{"formula": "tetragonal cerium fluorosulfide (CeSF)", "sg": "P4/nmm, no. 129", "case": "600 K", "xc": "r²SCAN", "κ_lat (a axis) [W m-1 K-1]": 2.4, "phonon thermal conductivity along b [W m-1 K-1]": 2.4, "lattice thermal conductivity along [001] [W m-1 K-1]": 2.2}
{"formula": "WTe2", "sg": "Pmn21", "xc": "vdW-DF3-opt2", "atomic volume [Å³ per atom]": 25.9}